DFT results

compound & space group & functional & remark & electron effective mass [mₑ] \\
\hline
NaMg(SO4)F & C2/c & DFT-r2SCAN & - & 0.52 \\
CaB12C2 & Imma & DFT-r2SCAN & - & 0.33 \\
NiMgY2O6 & P2_1/c & r2SCAN+U & - & 3.40 \\
RhScLiP & F-43m & LDA+SOC & - & 0.44 \\
C19H17NS2 & P-1 & r2SCAN+rVV10 & - & 3.30 \\
C19H20Ru & P-1 & r2SCAN+rVV10 & - & 9.10 \\
C7H5Bi & Pc & rVV10 & - & 0.75 \\
Gd3GaO6 & Cmc21 & DFT-r2SCAN & - & 0.58 \\
GaInCu2S4 & I-42m & DFT-r2SCAN & - & 0.13 \\
double perovskite BiLuBa2O6 & - & DFT-r2SCAN & - & 0.34 \\
PtSrBaO3 & C2/m & DFT-r2SCAN & doubtful & 0.41 \\
SnZnRb2Cl6 & P1 & r2SCAN+rVV10 & - & 0.98 \\
SnKO2 & P-1 & r2SCAN+rVV10, without spin-orbit coupling, over all directions & - & 0.81 \\
TaTl2RbSe4 & I-42m & DFT-r2SCAN & - & 1.10 \\
Au2RbCs3P2 & Pm & DFT-HSE06 & doubtful & 0.43 \\
AuAsF7 & Imma & DFT-r2SCAN & - & 3.90 \\